Simulation summary

According to r²SCAN, Y<sub>6</sub>Ru<sub>5</sub>Ag [Immm] has a C<sub>44</sub> of 38.5 GPa, a C<sub>55</sub> of 60.5 GPa and a C<sub>66</sub> of 37.0 GPa.